According to MS1, Ni7Ge in Fm-3m, no. 225 (under biaxial strain of +1.2% in the (001) plane) has a magnetization M of 0.48 μ_B/atom. At the r2SCAN+rVV10 level, Sr2NiRhGe2 in Ibam, no. 72 shows a real part ε1 of the complex permittivity for 633 nm light of -4.1 and an imaginary relative permittivity (2nk) at 633 nm of 11. At the HSE06 level, a neutral tungsten antisite on the selenium site (W_Se) in W3MoS6Se2 in P-6m2, no. 187 (36 atoms/cell) (remark: doubtful: the run may have ended in a false, metastable or unconverged electronic or spin state) shows a theoretical energy of the lowest unoccupied state relative to the highest occupied state of 0.000 eV, a net spin magnetization integrated over the cell of 0.500 Bohr magnetons and a largest local magnetic moment (spin contribution) of 0.189 Bohr magnetons. According to r²SCAN, BaC2O4·H2O in C2/m, no. 12 has a B/G ratio of 2.55, a longitudinal speed of sound of 4.46 km s⁻¹, a vt of 2.26 km s⁻¹, an average speed of sound of 2.53 km s⁻¹, a θD of 332 K and a minimum lattice thermal conductivity κ_min of 0.97 W m-1 K-1. At the r2SCAN+rVV10 level, Ti2TeSe6 in C2/m, no. 12 shows a 44 component of the elastic stiffness tensor in Voigt notation of 24.5 GPa, a 55 component of the elastic stiffness tensor in Voigt notation of 31.7 GPa, a 66 component of the elastic stiffness tensor in Voigt notation of 22.9 GPa, a 15 component of the elastic stiffness tensor in Voigt notation of 16.5 GPa, a 25 component of the elastic stiffness tensor in Voigt notation of 8.3 GPa and a 35 component of the elastic stiffness tensor in Voigt notation of 24.5 GPa. According to r²SCAN, FePt4 in I4/m, no. 87 has a misfit strain for the best symmetry-preserving match to diamond(001) of 18.2 %, a minimal coincident interface area with diamond(001) within 2% mismatch of 152 Å², a misfit strain for the best simple symmetry-preserving match to diamond(001) of 18.2 % and an epitaxial strain on diamond(001) (best simple lattice match) of 15.7 %. According to r2SCAN+rVV10, La2SnBi4 in I4/mmm, no. 139 has a N_5d(EF) of La in states/(eV·La atom) of 0.46, a N_4f(EF) of La in states/(eV·La atom) of 0.18, a N_5s(EF) of Sn in states/(eV·Sn atom) of 0.090, a N_5p(EF) of Sn in states/(eV·Sn atom) of 0.78, a N_6s(EF) of Bi in states/(eV·Bi atom) of 0.038 and a N_6p(EF) of Bi in states/(eV·Bi atom) of 0.43. According to r2SCAN+U, PbCu4(SeO3)4Br2 in C2/c, no. 15 has a distance to the convex hull of 0.0 meV/atom, a D_calc of 5.01 g/cc and a formation energy per atom including spin-orbit coupling of -0.896 eV/atom. According to r²SCAN, Zn5HgS4Se2 in P3m1, no. 156 has a theoretical lowest direct band-gap energy E_dir of 1.236 eV. At the r2SCAN+U level, MgNi2O4 in I4_1/amd, no. 141 shows a hydrostatic pressure coefficient of the energy gap of 0.0 meV/GPa, a theoretical band gap volume deformation potential of 0.00 eV, a theoretical change in the smallest direct energy gap per unit volumetric strain of -0.05 eV, a d(log moment)/d(log volume) of 0.98 and a B of 168 GPa. At the r2SCAN+rVV10 level, C4H6PtS6 in P2_1/c, no. 14 shows an average QTAIM charge of Pt of 0.27 e, an average QTAIM charge of C of -0.29 e, an average QTAIM charge of H of 0.06 e and an average QTAIM charge of S of 0.09 e. At the HSE06 level, ThS2Br2 in C2/m shows a theoretical min. direct gap of 3.09 eV, a theoretical band gap with SOC of 3.08 eV and a theoretical min. direct gap (incl. SOC) of 3.09 eV. At the r2SCAN+rVV10 level, cubic NiSi2(111)/rhombohedral Sb2Te2Se(0001) (remark: this method failed a lab check: work of separation) shows a work of separation (WoS) of 0.53 J m⁻². At the r2SCAN+rVV10 level, triniobium octabromide in P-3m1, no. 164 shows an average on-site IFC (Nb) of 265 N/m and an average on-site IFC (Br) of 105 N/m. At the DD-RSH-CAM level, TlHCl2 in P21/m shows a theoretical lowest direct band-gap energy E_dir of 5.477 eV. At the r2SCAN+rVV10 with HSE06 band edges level, P213 CoSi(110) on C2/m CuNbO3(110) (remark: this method failed a lab check: a barrier's change between two metals on one substrate) shows an n-type Schottky barrier of 0.61 eV and a p-type Schottky barrier of 1.63 eV. According to BEEF-vdW, Ga4BAs4Sb in R3m, no. 160 (remark: doubtful: it includes the strain energy of another functional's geometry) has an enthalpy of formation of -0.06 eV/atom. According to r²SCAN, ZrPd2Ag in Pmmn, no. 59 has a ρλ product along the least favorable axis of 23.2 ×10⁻¹⁶ Ω m². According to HSE06, Ag16In7B8AsS32 in I-4 has an enthalpy of formation of -0.40 eV/atom. At the r²SCAN level, YAg2InO4 in P-3m1, no. 164 shows a number of 5p electrons per indium atom in filled states of 0.7, a centre of gravity of the occupied In 5p states with respect to the top of the valence band of -3.56 eV, a number of 2p electrons per oxygen atom in filled states of 5.0 and a centre of gravity of the occupied O 2p states with respect to the top of the valence band of -2.77 eV. At the HSE06 level, arsenic at the selenium position (As_Se) in CuTiPSe5 in P-1, no. 2 (lattice site 2i, frac. coords [0.09, 0.08, 0.29]) (remark: further charges may be stable) shows a donor level (+/0) above Ev of 0.46 eV and a donor level (+/0) below Ec of 0.47 eV. At the r²SCAN level, HfZr2Al4C6 in R-3m, no. 166 shows a G of 146 GPa, a tensile modulus of 352 GPa, a Poisson's ratio of 0.21, a D_calc of 5.72 g/cc, a B of 201 GPa and an elastic anisotropy (universal index) of 0.03. At the Boltzmann equation in the hybrid HSE06 level, VBO4 in I-4, no. 82 shows an avg. phonon linewidth/frequency (300 K, BTE, HSE06) of 14.79 %. According to HSE12s+SOC, C11H12FIN4O3 in P1, no. 1 (P = 0.5 GPa) has a theoretical lowest direct band-gap energy E_dir of 3.980 eV and a hole effective mass (harmonic mean over directions) of 2.220 mₑ.